DFT results

Formula	Space group	Functional	Result
monoclinic La2GeI2	C2/m	rev-vdW-DF2	cell volume 371.8 Å³; number of atoms in the cell 10; volume per atom 37.18 Å³
monoclinic Na2MnSe3 (sodium manganese selenide)	C2/m	r2SCAN meta-GGA	volume of the unit cell (24 atoms) 527.3 Å³
rock-salt titanium(III) nitride	-	PW91	conventional cell volume (8 atoms) 76.61 Å³
orthorhombic Cd4SeTe3	Pmm2	HSE06 hybrid DFT	unit-cell volume (8 atoms) 269.2 Å³; volume per atom 33.65 Å³
monoclinic bismuth tellurium bromide	P2_1/m	rVV10	unit cell volume (6 atoms) 219.8 Å³
Cd2Zn3Se5	R3m	r2SCAN+D3(BJ)-ATM	volume of the unit cell (hexagonal axes, 30 atoms) 743.0 Å³
TlAgTe	Pnma	r2SCAN+rVV10	cell volume 332.3 Å³; number of atoms in the cell 12
wurtzite BAs	P63mc	GGA-PBEsol	unit-cell volume 54.34 Å³; number of formula units Z 2
monoclinic La-Fe-Ru compound La4Fe5Ru	C2/m	r2SCAN meta-GGA	unit cell volume (Z = 2) 427.6 Å³
orthorhombic LaYMn2Fe2P4	C222	r2SCAN meta-GGA	unit cell volume (Z = 2) 298.6 Å³
B2 MgRh	-	r2SCAN meta-GGA	unit cell volume 29.45 Å³; number of atoms in the cell 2
Co4HfNbSi4	Cmmm	PET-OMat-S (machine-learned potential)	unit cell volume (Z = 2) 262.3 Å³